Computed values

When a CuAsSe(010) slab (space group Pnma) is calculated with r2SCAN, the work function Φ is 5.19 eV.
When the (12-32) surface of Hf2IrAl3 (space group R-3m) is calculated with r2SCAN, the work function Φ is 3.98 eV.
When a (100)-oriented surface of Ti₄MoIr₃ intermetallic (space group I4/mmm) (film thickness 10.9 Å) is calculated with HSE06, the work function Φ is 4.67 eV.
We ran r2SCAN on an isolated sheet of SnAsSe₃ (2L, θ = 180°, Se aligned over a deeper Se atom) and found that its work function Φ is 5.12 eV.
We ran r2SCAN on a shandite In₂Co₃S₂(101̄1) slab (terminated by a half layer of CoIn, with S beneath) and found that its work function Φ is 4.46 eV.
When the (10-10) surface of Ta6Mo (space group R-3) (10.5 Å film) is calculated with r2SCAN, the work function Φ is 4.36 eV.
We ran PBEsol on the (100) surface of Hf2ZrNi (space group Pnma) (8.8 Å film) and found that its work function Φ is 3.64 eV.
When a (112)-oriented surface of rhodium zinc silicide Rh₄ZnSi₂ (space group P4/mmm) is calculated with r2SCAN, the work function Φ is 4.82 eV.
We ran HSE06 on a (010)-oriented surface of NbW intermetallic (space group Cmmm) (film thickness 11.3 Å) and found that its work function Φ is 4.78 eV.
We ran r2SCAN on the (101) surface of NiBe3 (space group I4/mmm) (no spin) and found that its work function Φ is 4.60 eV.
We ran r2SCAN on a (010)-oriented surface of Rb₃Au₇ intermetallic (space group Cmmm) (terminated by 2 Au, with Rb beneath) and found that its work function Φ is 3.96 eV.
When a (313̄)-oriented surface of tantalum tungsten silicide Ta₂W₃Si₁₀ (space group C2/m) is calculated with r2SCAN, the work function Φ is 4.37 eV.